Computed values

When a (11-20) slab of Mg2Zn3STe4 in #160 (8.6 Å thick film) is calculated with HSEsol, the theoretical direct band gap is 2.796 eV.
We ran r2SCAN on MgLaCuP2 in #156 (-2.4% equibiaxial strain in (11-20), other strain components zero) and found that its theoretical direct band gap is 1.352 eV.
When ordered Mg0.75Hg0.25Se in #25 (in the Cd3HgSe4 lattice) is calculated with HSEsol, the theoretical direct band gap is 1.962 eV.
We ran HSE12s+SOC on Ca2MgAsSb in #36 and found that its theoretical direct band gap is 1.664 eV.
When MgHgS2 in P3m1 is calculated with r2SCAN, the theoretical direct band gap is 1.231 eV.
We ran mBJ on LaY3Pd4O10 in #6 and found that its theoretical direct band gap is 1.786 eV.
When InGa2Sb3 in #36 is calculated with HISS, the theoretical direct band gap is 0.753 eV and the directionally averaged hole effective mass (harmonic mean) is 0.108 m0.
We ran HSE06 on Lu4ZrSn3O14 in R-3m and found that its theoretical direct band gap is 4.790 eV.
When InGa3Te2Se2 in #8 is calculated with GW (G0W0@r²SCAN), the theoretical direct band gap is 1.133 eV.
When RbHI2 in #140 is calculated with rSCAN, the theoretical direct band gap is 4.343 eV.
When Sr2Ge4Sb3As in Cm (on the lattice of Sr2Sn4Sb3As) is calculated with N12-SX, the theoretical direct band gap is 0.363 eV.
We ran MVS on Cu2Al2S3Te in #5 (+2.25% equibiaxial strain in (100), other strain components zero) and found that its theoretical direct band gap is 1.817 eV.
When HfZr2TiO8 in #21 (+3% equibiaxial strain in (010), other strain components zero) is calculated with evGW@r²SCAN, the theoretical direct band gap is 5.562 eV.
We ran HSE06 on chalcopyrite ZnSnAs2 in #122 (biaxially strained by +1% in the (001) plane) and found that its theoretical direct band gap is 0.550 eV, its total energy per atom referenced to zero strain is 1.441 meV atom⁻¹ and its ⟨σ_∥⟩ (tension positive) is 0.904 GPa. Measurements on unstrained ZnSnAs2 (chalcopyrite, I-42d) find a band gap of 0.73 eV (at Γ).
When SrZrSbPO8 in #8 (in the SrZrSbAsO8 lattice) is calculated with HSE06, the theoretical direct band gap is 4.773 eV.
We ran LDA on LuSeF in P4/nmm and found that its theoretical direct band gap is 0.997 eV.